DFT results

Crystal; Space group; Theory; ω_LO,max [cm⁻¹]
Ba₂W₃O₁₀; #12; r²SCAN+U and HSE06; 900
Sr₂BN₂Br; #166; r²SCAN; 1806
PtSnSe₄; #12; r²SCAN and r²SCAN+rVV10; 235
distrontium titanate; #14; r²SCAN; 859
NiAu₂F₈; #14; r²SCAN+U and HSE06; 654
YWO4; C2; r²SCAN+U and HSE06; 857
La₄MnOSe₆; #186; r²SCAN and HSE06; 369
hafnium(IV) selenide; #166; r²SCAN and r²SCAN+rVV10; 231
3R-molybdenum(IV) selenide; -; r²SCAN and r²SCAN+rVV10; 354
cubic thallium monoiodide; -; r²SCAN and r²SCAN+rVV10; 88
Cd₄OS₃; #31; r²SCAN; 433
thorium(IV) selenite; #14; r²SCAN; 877
Zn₄SiS₆; #9; r²SCAN; 604
Y₁₁Nb₃O₂₄; #1; r²SCAN; 789
InF₂; #15; r²SCAN; 518
cubic titanium diphosphate; #205; r²SCAN; 1285